We ran rVV10 on V$_2$MoS$_2$Se$_4$ (space group P3m1, No. 156) (remark: other calculations of this phase find no net moment) and found that its total spin moment per formula unit is 1.91 μB.
When KMn2F6 (space group Fm-3m) is calculated with r²SCAN, the total spin moment per formula unit is 9.0 μB.